compound  symmetry  functional  reflectivity at 450 nm [%]  reflectivity at 550 nm [%]  reflectivity at 633 nm [%]  reflectivity at 650 nm [%]
TiPt3Al2  P-3m1  DFT (r2SCAN)  42  52  57  57